First-principles data

Crystal & Symmetry & Theory & Remark & Magnetic moment per formula unit [μB] \\
\hline
Ba$_2$LaCo$_2$TaO$_8$ & P4/mmm & r2SCAN meta-GGA & - & 0.00 \\
Sr$_2$SiS$_3$F$_2$ & Pnma & r2SCAN meta-GGA & - & 0.00 \\
Co$_2$P$_2$O$_7$ & P2$_1$/c & r2SCAN+U+rVV10 & - & 0.00 \\
Ca2MnZr3O9 & P-3 & r2SCAN meta-GGA & - & 0.00 \\
Eu$_2$W$_3$O$_{12}$ & C2/c & HSEsol & - & 12.00 \\
TaNb$_2$Sn & P4$_2$/mmc & r2SCAN meta-GGA & - & 0.00 \\
RbSnF$_3$ & R3c & r2SCAN meta-GGA & - & 0.00 \\
BaGd2Se4 & Fd-3m & r2SCAN meta-GGA & - & 0.00 \\
Rb$_3$TaSe$_4$ & Pnma & r2SCAN+rVV10 & - & 0.00 \\
RhCo$_6$Pd & P-6m2 & optB86b-vdW & - & 11.22 \\
Cs$_2$GeCl$_4$ & C2/m & r2SCAN+rVV10 & - & 0.00 \\
CrCo$_4$Al$_3$ & P4/mmm & DFT-LDA & another spin order may be lower & 3.08 \\
FrCoFeO4 & F-43m & r2SCAN+U & - & 0.00 \\
Zn$_{18}$IrW$_{17}$N$_{36}$ & P1 & r2SCAN meta-GGA & the magnetic order is undecided & 0.99 \\
CaMoF$_6$ & Fm-3m & SCAN & other calculations of this phase find no net moment & 2.0 \\
CoNiAl2 & Fm-3m & optB88-vdW & - & 0.60 \\
BaSrBe$_4$P$_4$ & C2/m & r2SCAN meta-GGA & - & 0.00 \\
YNiCoO4 & P-1 & r2SCAN+U & - & 0.00 \\
NaPaN$_2$ & I4$_1$/amd & r2SCAN meta-GGA & - & 0.00 \\
Zr$_2$PH$_2$ & P-3m1 & r2SCAN meta-GGA & - & 0.00 \\
Cu$_3$GaO$_6$ & P2$_1$/c & r2SCAN meta-GGA & - & 0.00 \\
Ca$_5$Pd$_2$ & C2/c & r2SCAN meta-GGA & - & 0.00 \\
wurtzite GaN & P6$_3$mc & HSE06 hybrid DFT & - & 0.00 \\
CsLaTiO4 & P21 & HSE06 hybrid DFT & - & 0.00 \\